{"compound": "amorphous Hf0.67Si0.26Zr0.07O2", "method": "r2SCAN+rVV10", "remark": "a learned potential made the glass", "density [g/cm³]": 7.20}
{"compound": "In5NP4", "space_group": "#160", "method": "SevenNet-0 (machine-learned potential)", "lowest optical phonon at the zone centre (negative if imaginary) [cm⁻¹]": 35.12}
{"compound": "Ga4LaNi2Rh", "space_group": "#166", "method": "DFT-r2SCAN", "elastic constant (C11) [GPa]": 210, "elastic constant (C12) [GPa]": 83.1, "elastic constant (C13) [GPa]": 68.6, "elastic constant (C33) [GPa]": 156, "elastic constant (C44) [GPa]": 58.6, "elastic constant (C14) [GPa]": -31.9}
{"compound": "BaNiGe3", "space_group": "I4mm", "method": "DFT-r2SCAN", "formation energy [eV per atom]": -0.45}
{"compound": "Ba2Si2Zn", "space_group": "#12", "method": "DFT-r2SCAN", "states at the Fermi level [per eV per atom]": 0.53}
{"compound": "Mg2Ru2Ga", "space_group": "P4/mbm", "method": "DFT-r2SCAN", "site moments (Ru) [μB]": 0.73}
{"compound": "CuAlSnS4", "space_group": "Imma", "system": "(011) surface", "method": "the study of adsorption in HSE06 (starting from r2SCAN+rVV10's structures)", "adsorption energy of H by HSE06 [eV]": -1.35}
{"compound": "zircon-type O4SiZr", "system": "H interstitial complexed with an O monovacancy", "method": "DFT-HSE06", "net spin moment (charge +3) [μB]": 0, "net spin moment (charge -1) [μB]": 0, "net spin moment (charge -2) [μB]": 1, "net spin moment (charge -3) [μB]": 0}
{"compound": "LaMgIrO6", "space_group": "P312", "method": "DFT-r2SCAN", "elastic constant (C11) [GPa]": 193, "elastic constant (C12) [GPa]": 107, "elastic constant (C13) [GPa]": 91.2, "elastic constant (C33) [GPa]": 152, "elastic constant (C44) [GPa]": 51.3, "elastic constant (C15) [GPa]": -17.7}
{"compound": "CdCuMgPbTe4", "space_group": "#10", "method": "DFT-r2SCAN", "mean distance from the Cu site to its 6 nearest neighbours [Å]": 3.025}
{"compound": "I2PdTe", "space_group": "#2", "method": "HSE06 + spin-orbit coupling", "undoped Seebeck coefficient (best conducting, 300 K) [μV/K]": -469, "undoped Seebeck coefficient (best conducting, 600 K) [μV/K]": -257, "undoped Seebeck coefficient (best conducting, 900 K) [μV/K]": -187}
{"compound": "O8SrTiV2", "space_group": "#15", "method": "DFT-r2SCAN", "field gradient Vzz (Sr) [×10²¹ V/m²]": -4.80, "field gradient's asymmetry (Sr)": 0.23, "quadrupole coupling size (Sr) [MHz]": 35.4, "highest NQR line (Sr) [MHz]": 5.87, "field gradient Vzz (Ti) [×10²¹ V/m²]": -2.55, "field gradient's asymmetry (Ti)": 0.52}
{"compound": "Ag2BaSeSiTe3", "space_group": "#8", "method": "DFT-r2SCAN", "computed smallest direct gap [eV]": 0.692}
{"compound": "CoO2Rb3", "space_group": "#62", "method": "DFT-r2SCAN", "elastic constant (C44) [GPa]": 8.6, "elastic constant (C55) [GPa]": 7.2, "elastic constant (C66) [GPa]": 12.6}
{"compound": "MgNi2IrO6", "space_group": "R3", "method": "DFT-HSE06", "computed least direct gap [eV]": 1.05}
{"compound": "Br8Pb2PuRb", "space_group": "#10", "method": "r2SCAN+rVV10", "electron mass (along [101]) [m_e]": 4.3}
{"compound": "CaO4W", "space_group": "#166", "method": "DFT-HSE06", "computed smallest direct gap [eV]": 3.794}
{"compound": "Mg2Zn15Zr2", "space_group": "#166", "method": "DFT-r2SCAN", "electrons outside the atoms per formula unit": 0.04}
{"compound": "CuS8Ta4", "space_group": "#2", "method": "r2SCAN+rVV10", "exfoliation energy [meV/Å²]": 25.2, "exfoliation energy [meV/atom]": 37, "layer states at Fermi level [per eV per atom]": 0.40, "layer work function [eV]": 6.00, "layer thickness between outermost nuclei [Å]": 9.60}
{"compound": "AuCs3Se2", "space_group": "#167", "method": "r2SCAN+rVV10", "mean Bader basin volume (Cs) [Å³]": 41.8, "mean Bader basin volume (Au) [Å³]": 37.2, "mean Bader basin volume (Se) [Å³]": 43.2}
{"compound": "HfTiGe", "space_group": "I4/mmm", "method": "DFT-r2SCAN", "field gradient Vzz (Hf) [×10²¹ V/m²]": -13.8, "field gradient's asymmetry (Hf)": 0.00, "quadrupole coupling size (Hf) [MHz]": 1124, "highest NQR line (Hf) [MHz]": 241, "field gradient Vzz (Ti) [×10²¹ V/m²]": 1.75, "field gradient's asymmetry (Ti)": 0.30}
{"compound": "C4CsKN4Ni", "space_group": "#15", "method": "DFT-HSE06", "computed band gap [eV]": 5.18}
{"compound": "Hf2N2Rh", "space_group": "#139", "method": "DFT-r2SCAN", "highest phonon energy [meV]": 83}
{"compound": "Al3As5GaIn", "space_group": "#8", "method": "DFT-PBEsol", "longitudinal speed of sound in a polycrystal [km/s]": 5.124, "transverse speed of sound in a polycrystal [km/s]": 2.880, "elastic Debye temperature [K]": 331.9}